First-principles data

Q: What does DFT-HSE06 give for interstitial carbon (C_i) in a-Hf16.67Si16.67O66.67 (remark: this method missed its lab check; a learned potential made the glass)?
A: The standard deviation of the vertical +3 → +2 trap level above the valence band edge, taken over sites is 0.25 eV, the standard deviation of the vertical +1 → +2 trap level above the valence band edge, taken over sites is 1.08 eV, the standard deviation of the vertical +1 → 0 trap level above the valence band edge, taken over sites is 0.46 eV, the standard deviation of the vertical 0 → +1 trap level above the valence band edge, taken over sites is 0.42 eV, the standard deviation of the vertical -1 → 0 trap level above the valence band edge, taken over sites is 0.51 eV and the standard deviation of the vertical -1 → -2 trap level above the valence band edge, taken over sites is 0.48 eV.

Q: What does DFT-HSE06 give for Cs1 N2 P1 (Cmce, orthorhombic)?
A: The theoretical bandgap energy is 4.30 eV.